First-principles data

## Ca3CdO4 (Pmmm), -1% biaxial strain in the (001) plane
r2SCAN+D3(BJ)-ATM results
calculated direct gap E_g,dir: 3.405 eV

## BiZr₂ (Cmcm)
DFT-r2SCAN results
total spin moment (SOC included): 0.52 μB per formula unit

## La10Sn3Ge3 (P-62m)
DFT-r2SCAN results
partial DOS of La 5d states at E_F per eV and La atom: 0.87
partial DOS of La 4f states at E_F per eV and La atom: 0.066
partial DOS of Sn 5s states at E_F per eV and Sn atom: 0.012
partial DOS of Sn 5p states at E_F per eV and Sn atom: 0.14
partial DOS of Ge 4s states at E_F per eV and Ge atom: 0.011
partial DOS of Ge 4p states at E_F per eV and Ge atom: 0.11

## Al₄CO₄ (Cmc2₁)
optB88-vdW results
calculated bandgap: 3.93 eV

## Ni₆Fe₅Cr (C2/m)
DFT-r2SCAN results
maximum ρλ over the transport axes: 15.3 ×10⁻¹⁶ Ω m²
transport spin polarization: 54 %

## BaZn₂B₂O₆ (P2₁2₁2₁)
DFT-r2SCAN results
directionally averaged linear thermal expansion coefficient α_L at 100 K: 3.9 ×10⁻⁶ K⁻¹
directionally averaged linear thermal expansion coefficient α_L at 200 K: 6.5 ×10⁻⁶ K⁻¹
directionally averaged linear thermal expansion coefficient α_L at 300 K: 7.6 ×10⁻⁶ K⁻¹
directionally averaged linear thermal expansion coefficient α_L at 400 K: 8.3 ×10⁻⁶ K⁻¹
directionally averaged linear thermal expansion coefficient α_L at 500 K: 8.7 ×10⁻⁶ K⁻¹
directionally averaged linear thermal expansion coefficient α_L at 700 K: 9.2 ×10⁻⁶ K⁻¹

## La₅CaSi₁₂ON₂₁ (P1)
r2SCAN+U ΔSCF, scaled to measurement results
predicted lowest Ce³⁺ 4f → 5d excitation energy: 2.84 eV

## ilmenite-type SnCaO₃
DFT-r2SCAN results
mass density: 5.14 g/cc
formation energy ΔE_cp relative to the most competing phases: 13 meV atom⁻¹
cohesive energy (E_coh): 5.26 eV/atom
expt.: SnCaO3 (perovskite type, Pnma): density = 5.572 g/cm³ (X-ray cell volume)

## Ga₅CuCo₆ (Immm)
DFT-r2SCAN results
density of states at the Fermi level: 0.37 per eV per atom

## CrTi₂Hf (Immm)
MACE-MPA-0 (machine-learned potential) results
formation energy per atom: 0.03 eV/atom

## Mo₂HoSbO₉ (C2/c), 121Sb nuclear gamma resonance (NGR) spectrum
DFT-r2SCAN results
Sb isomer shift relative to InSb: -3.78 mm/s
e²qQ for Sb: 17.47 mm/s
antimony electric field gradient (V_zz): -39.8 ×10²¹ V/m²
antimony electric field gradient (EFG) asymmetry parameter: 0.06

## U₂NaO₂Br₆ (Immm)
r2SCAN+rVV10 results
sodium electric field gradient (V_zz): 0.077 ×10²¹ V/m²
sodium electric field gradient (EFG) asymmetry parameter: 0.83
Na quadrupolar coupling magnitude: 0.194 MHz
highest zero-field quadrupole resonance frequency of the Na nuclei: 0.107 MHz
oxygen electric field gradient (V_zz): 1.83 ×10²¹ V/m²
oxygen electric field gradient (EFG) asymmetry parameter: 0.02

## Ag₄P₂S₇ (C2/c), V_{Ag}, on the 8f position with (x, y, z) = (0.04, 0.22, 0.05)
r2SCAN with HSE06 band edges results
ε(0/-) − E_v: 0.12 eV
E_c − ε(0/-): 2.78 eV

## Co₆Fe₅Ge (Immm)
DFT-HSE06 results
calculated bandgap E_g for a single spin orientation: 0.65 eV

## RhSc₃Y (Pmmn)
DFT-r2SCAN results
atomic volume: 23.5 Å^3/atom

## CaCO₃(101̄4)/Pt(001) interface
r2SCAN+rVV10 results
remark: this method failed a lab check: a work of adhesion's change between two substrates
interface separation energy: 0.76 J/m^2
effective work of adhesion min(W_sep, 2γ_metal): 0.76 J/m^2
Young's contact angle: 134 °